PET-OMat-S (machine-learned potential) predicts that Ga7P5Sb2 (R3m) has a C44 of 32.66 GPa, a Voigt-Reuss-Hill Poisson ratio ν_VRH of 0.250, a theoretical Vickers hardness (Hv, empirical model) of 5.582 GPa, an aggregate compressional wave velocity VP of 4.955 km s⁻¹, an aggregate shear-wave velocity VS of 2.862 km s⁻¹ and an elastic Debye temperature θD of 331.2 K. r²SCAN gives Ag3FeSc4 (P4/mmm, no. 123) a C_abs/V of a small sphere in water (400–700 nm) of 25 μm²/μm³ and a C_abs/V of a small sphere in water (700–1350 nm) of 9.2 μm²/μm³. vdW-DF3-opt2 predicts that the (001) facet of CaCs2F4 (I4/mmm, no. 139) (d_slab = 7.4 Å) has an E_surf of 0.23 J/m2. r²SCAN gives O4TaTb (P2/c, no. 13) a cell volume per atom of 12.3 Å³/atom. r²SCAN predicts that Sr3VN3 (Cmcm) (at 300 K) has a κL of 4.1 W/(m K), a phonon thermal conductivity of the isotopically pure crystal of 4.1 W/(m K), a polycrystalline lattice thermal conductivity (100 nm grain size) of 2.4 W/(m K), a lattice thermal diffusivity (D_lat) of 2.2 mm²/s, a constant-volume heat capacity of 1.87 MJ/(m³ K) and a specific-heat-weighted anharmonic phonon linewidth in percent of frequency of 2.8. r²SCAN gives CsScTe2 (Ama2) an E_f of -1.38 eV per atom. r²SCAN gives Ti5Ru3 (P4/mmm) a CIE L* of 81, a CIE 1976 a* coordinate of 0.00, a colour coordinate b* of -1 and a C* of 1. r²SCAN predicts that SrMg4Sn2 (P42/mnm) has a modulus of elasticity in shear of 24.4 GPa, an E of 61.4 GPa, a negative ratio of transverse to axial strain of 0.26, a mass per unit volume of 3.81 g cm⁻³, a B of 42.1 GPa and an AU of 0.34. r2SCAN+U gives Br6CeCsIn2 (R3, no. 146) a cell volume per atom of 42.7 Å³/atom. r²SCAN predicts that Hf2MnN4Sr (Cmcm, no. 63) has a 4d-projected local density of states at the Fermi level per eV per strontium atom of 0.042, a 3d-projected local density of states at the Fermi level per eV per manganese atom of 0.26, a 5d-projected local density of states at the Fermi level per eV per hafnium atom of 0.060 and a 2p-projected local density of states at the Fermi level per eV per nitrogen atom of 0.055. r²SCAN gives Nb2Fe3Ru (R-3m) a largest spin magnetic moment in an atom-centered sphere of 2.66 μ_B. r2SCAN+U gives BaInO6SrW (C2/c, no. 15) an absolute value of the spin moment μS at the W site (SOC included) of 0.41 μ_B. LDA predicts that a neutral missing Br atom (next to 1 Cd and 2 V) in a sheet of Br6CdV2 (supercell size: 27 atoms) (remark: not the ground state; doubtful) has a WF of 5.14 eV. r2SCAN + SOC gives p-type carriers in NaCl-type MgSe a maximum PF/τ at 300 K of 11 ×10¹⁰ W/(m K² s), a maximum PF/τ at 600 K of 38 ×10¹⁰ W/(m K² s) and a maximum PF/τ at 900 K of 72 ×10¹⁰ W/(m K² s). r²SCAN gives Ga2Ni2Y (I4/mmm, no. 139) a Vzz(Y) of 7.17 ×10²¹ V/m², an Y quadrupolar asymmetry parameter ηQ of 0.00, a Vzz(Ni) of 0.08 ×10²¹ V/m², a Ni quadrupolar asymmetry parameter ηQ of 0.00, an absolute value of the nuclear quadrupole coupling constant of nickel of 0.317 MHz and a highest zero-field quadrupole resonance frequency of the Ni nuclei of 0.159 MHz. r²SCAN gives Ga8PtY2 (P4/mmm, no. 123) a R at λ = 450 nm of 66 %, a R at λ = 550 nm of 63 %, a R at λ = 633 nm of 63 % and a R at λ = 650 nm of 64 %.